DFT results

TlCuPS3 (P21/c, monoclinic), CB electrons by r²SCAN + SOC => Seebeck coefficient at 900 K (doping 1e+18 per cm³) -628 μV/K, Seebeck coefficient at 900 K (doping 1e+19 per cm³) -432 μV/K, Seebeck coefficient at 900 K (doping 1e+20 per cm³) -246 μV/K, Seebeck coefficient at 900 K (doping 1e+21 per cm³) -95 μV/K
Y3ONTe2 (Pnma, orthorhombic), 300 K by DFT (r2SCAN) => frequency below which heat is carried in 100 nm grains (50%) 61 cm-1, frequency below which heat is carried in 100 nm grains (90%) 180 cm-1
Li2Rh2GeO6 (C2/m, monoclinic) by DFT (r2SCAN) => volume 10 Å³/atom
bcc Ta by RPA@r²SCAN => energy relative to the Cccm structure -118.3 meV/atom